First-principles data

| crystal | space group | system | theory | remark | result |
|---|---|---|---|---|---|
| SnZn2S4 | I-42m | - | r²SCAN | - | principal EFG component Vzz at the Zn site 0.38 ×10²¹ V/m²; EFG asymmetry (Zn) 0.00; Zn quadrupolar coupling constant CQ (absolute value) 1.12 MHz; highest zero-field quadrupole resonance frequency of the Zn nuclei 0.337 MHz; principal EFG component Vzz at the Sn site -1.53 ×10²¹ V/m²; EFG asymmetry (Sn) 0.00 |
| C14H17BrCl2N2S | P-1 | - | HSE | - | calculated band gap Eg 4.58 eV |
| V2Ag2O7 | C2/m | - | r²SCAN | - | spacing between the uppermost valence band and the next one of like spin 0.32 eV |
| SrCaPt2Al | Imm2 | - | r²SCAN | - | lowest zone-center optical phonon frequency (negative if imaginary) 85.04 cm⁻¹ |
| NbNi2Si2 | I4/mmm | - | r²SCAN | - | lowest zone-center optical phonon frequency (negative if imaginary) 157.6 cm⁻¹ |
| Al2CuCoRu2Ti2 | P-4m2 | ordered P-4m2 structure with 100% unlike-atom pairs | GGA-PBEsol | - | density of states within about 0.4 eV of the Fermi energy 0.568 states/eV per atom |
| Ga0.375In0.625As/InP0.5625As0.4375 on a (001) InP substrate | - | - | HSE06 + SOC | - | CBO (InP0.5625As0.4375 − Ga0.375In0.625As) 0.171 eV; VBO (Ga0.375In0.625As − InP0.5625As0.4375) 0.189 eV; calculated bandgap of Ga0.375In0.625As 0.536 eV; calculated bandgap of InP0.5625As0.4375 0.896 eV |
| Pd5MnGe | P4/mmm | - | r²SCAN | metallic, and in good metals electrons carry most of the heat | B/G 2.73; longitudinal sound velocity vL 4.82 km/s; shear sound velocity 2.39 km/s; average elastic wave velocity vm 2.69 km/s; ΘD 321 K; minimum phonon thermal conductivity 0.86 W m⁻¹ K⁻¹ |
| Al2Cu3Ca2 | C2/m | - | r²SCAN | - | Fermi-level DOS projected onto Ca 3d orbitals (per eV per Ca atom) 0.46; Fermi-level DOS projected onto Cu 3d orbitals (per eV per Cu atom) 0.094; Fermi-level DOS projected onto Al 3p orbitals (per eV per Al atom) 0.61 |
| Zn2AgZr3 | P4/mmm | - | WC | - | density of states within about 0.2 eV of the Fermi energy 0.764 states/eV per atom |
| tetragonal TaAs(001) on cubic ZrC(100) | - | - | r2SCAN+rVV10 | - | shortest distance across the interface 2.12 angstrom |
| SrBaO4 | Cmmm | +1% isotropic strain within the (100) plane | BEEF-vdW | - | volume 16.4 Å³/atom |
| In5P3As2 | C2 | (100) surface, 9.4 Å film | GGA-PBEsol | - | surface IP 4.75 eV |
| GeC | P-6m2 | -3% biaxial strain in the (0001) plane | GGA-PBEsol | - | volume 11.4 Å³/atom |
| MoSnCrO6 | P4_2nm | - | r2SCAN+U | - | absolute difference between majority- and minority-spin VBM energies 0.82 eV; fully spin-polarised energy range at the bottom of the conduction band 0.83 eV |
| Ni8SiAs2 | C2/m | - | r²SCAN | - | Fermi-level DOS projected onto Ni 3d orbitals (per eV per Ni atom) 0.58; Fermi-level DOS projected onto Si 3p orbitals (per eV per Si atom) 0.25; Fermi-level DOS projected onto As 4s orbitals (per eV per As atom) 0.035; Fermi-level DOS projected onto As 4p orbitals (per eV per As atom) 0.32 |